We ran PBEsol on OZn2Zr3 (001) (space group P4132, #213) (t_film = 7.2 Å) and found that its surface energy σ is 1.92 J m-2.

We ran r²SCAN on Ni2Si3Zn (01-15) (space group R3m, #160) (non-spin-polarized) and found that its surface energy σ is 1.53 J m-2.

We ran r2SCAN+rVV10 on Be2ISb (211) (space group I-42d, #122) (remark: may be polar) and found that its surface energy σ is 0.60 J m-2.

We ran r²SCAN on Al3Co2Mn2 (105) (space group I4/mmm, #139) and found that its surface energy σ is 2.09 J m-2.

When the (0001) surface of Sr2PtIn2As3 (space group P-6m2) is calculated with r²SCAN, the surface energy σ is 0.83 J m-2.

When Ga3Mg9Sr (010) (space group C2/m, #12) (top layer half a plane of SrMgGa, then 2 Mg) is calculated with r²SCAN, the surface energy σ is 0.83 J m-2.

When Ca2O4Pt (100) (space group Pbam, #55) (t_film = 11.4 Å) is calculated with HISS+SOC (remark: doubtful: it includes the strain energy of another functional's geometry), the surface energy σ is 2.09 J m-2.

When O7Sc2Ti2 (111) (space group C2/m, #12) is calculated with r²SCAN, the surface energy σ is 1.03 J m-2.

When CaInSe8Y3Zn (01-12) (space group R3m, #160) is calculated with r2SCAN+rVV10, the surface energy σ is 0.58 J m-2.

When Mo2N5Rb3 (10-11) (space group R-3c, #167) is calculated with r²SCAN, the surface energy σ is 0.73 J m-2.

We ran r²SCAN on DyO6OsSr2 (11-1) (space group C2/m, #12) and found that its surface energy σ is 1.28 J m-2.

We ran r²SCAN on a (001)-oriented surface of rhodium monosilicide (RhSi) (space group P21/c, #14) (top layer Rh, then Si) and found that its surface energy σ is 1.65 J m-2.